DFT results

orthorhombic trinickel boride (Pnma, No. 62) by MS2 -> cell volume 145.4 Å³, number of atoms in the cell 16
monoclinic PtSnS<sub>4</sub> (C2/m, No. 12) by vdW-DF -> cell volume (Z = 2) 284.2 Å³
hexagonal MoTiS<sub>4</sub> (P-6m2, No. 187) by DFT (LDA) -> cell volume (6 atoms) 103.2 Å³, volume per atom 17.20 Å³
rock-salt cupric oxide by DFT (PBE) -> cell volume (Z = 4) 76.58 Å³, volume per atom 9.573 Å³
cubic Co<sub>2</sub>LiO<sub>4</sub> (Fd-3m, No. 227) by DFT (r2SCAN) -> cell volume (56 atoms) 497.8 Å³
trigonal Ga<sub>2</sub>PSb (P3m1, No. 156) by WC -> cell volume 98.65 Å³, number of formula units Z 1
Gd2Hf4O11 (Cm) by DFT (r2SCAN) -> cell volume 415.1 Å³, number of atoms in the cell 34, volume per atom 12.21 Å³
monoclinic AlInO<sub>3</sub> (Cm, No. 8) by MACE-MPA-0 (machine-learned potential) -> cell volume 235.9 Å³, number of formula units Z 4